## La3IrNi2Zn3 (No. 189)
PBEsol+DMFT results
γ_el: 11.511 mJ/(mol K²)

## Y2V4Fe3C3 (C2/c)
r²SCAN results
E_hull: 53 meV/atom
atomisation energy per atom: 5.66 eV/atom
electronic DOS g(E_F): 0.57 per eV per atom
unenhanced Sommerfeld coefficient γ: 16.0 mJ/(mol K²)
density ρ: 6.12 g cm⁻³